When trigonal AlNbC2 (P3m1, trigonal) is calculated with PET-OMat-S (machine-learned potential) (remark: doubtful; without LO-TO splitting), the highest zone-center phonon frequency is 670 cm⁻¹.
When CaSe (P63/mmc) is calculated with GGA-PBEsol, the hole mass (harmonic mean over directions) is 0.394 m_e.